Calculated properties

Crystal	Symmetry	Functional	ħω_p [eV]	vF,rms [×10⁵ m/s]	ρλ [×10⁻¹⁶ Ω m²]	Minimum unscreened plasma frequency [eV]	ħω_p (max) [eV]	Best-axis ρλ [×10⁻¹⁶ Ω m²]
Bi2PdO4	I4cm	r2SCAN meta-GGA	1.53	3.19	69.3	1.38	1.79	58.7
Ga2Zn2MgLa	No. 164	r2SCAN meta-GGA	4.45	6.17	16.7	4.35	4.62	15.6
Ba4Au3	R-3m	r2SCAN meta-GGA	2.71	3.76	27.4	2.65	2.74	27.1
In2ScLa	No. 123	r2SCAN meta-GGA	3.53	4.65	20.6	2.93	3.80	17.8